Calculated properties

When zinc-blende SnC (F-43m) is calculated with MACE-MPA-0 (machine-learned potential), the cell volume is 128.5 Å³, the number of atoms in the cell is 8 and the volume per atom is 16.07 Å³.
We ran HSE06 on SrSn2Te3 (P-3m1) and found that its unit cell volume is 205.5 Å³, its number of formula units Z is 1 and its volume per atom is 34.25 Å³.
When fluorite-type AuGa2 is calculated with MACE-MPA-0 (machine-learned potential), the cell volume V (12 atoms) is 238.9 Å³.
When Ba24Sr11MgO36 (Pm) is calculated with r2SCAN0, the unit cell volume (72 atoms) is 1411 Å³.
We ran r²SCAN on TaW30N48 (P-31m) and found that its cell volume (79 atoms) is 869.8 Å³.
When CoRuTe4 (P21/c) is calculated with r²SCAN, the volume of the unit cell (Z = 2) is 265.0 Å³.
When InGaTe3 (P63/mmc) is calculated with GGA-PBE, the unit cell volume is 332.4 Å³ and the number of formula units Z is 2.
We ran r²SCAN on Li2Mg5Ni3O10 (P-1) and found that its volume of the conventional unit cell is 177.2 Å³ and its number of atoms in the cell is 20.
We ran PET-OMAD-S (machine-learned potential) on Al7P2As5 (R3m) and found that its unit cell volume (hexagonal axes, Z = 3) is 930.7 Å³ and its volume per atom is 22.16 Å³.
When ZrTi2Rh4As4 (Pm) is calculated with r²SCAN, the volume of the unit cell is 181.8 Å³ and the number of formula units Z is 1.
When Sr2MnGe3(PO4)6 (P1) is calculated with r2SCANh, the volume of the unit cell (36 atoms) is 431.3 Å³.
When OsAl3 (P42/mnm) is calculated with r²SCAN, the unit cell volume is 281.6 Å³ and the number of formula units Z is 4.
When face-centered cubic Ag is calculated with RPBE, the cell volume V is 74.75 Å³ and the number of atoms in the cell is 4.
We ran r2SCAN+rVV10 on BiCdSe2Cl (C2/m) and found that its unit cell volume (20 atoms) is 525.6 Å³.
We ran r²SCAN on CoSi4 (R-3m) and found that its volume of the unit cell (hexagonal axes, 30 atoms) is 450.0 Å³.
We ran r²SCAN on CdAs4 (P21/c) and found that its unit-cell volume (Z = 2) is 245.7 Å³.